First-principles data

Compound  Symmetry  Method  Unit-cell volume (8 atoms) [Å³]
CoPt2NiSi4  Pm  GGA-PBEsol  105.6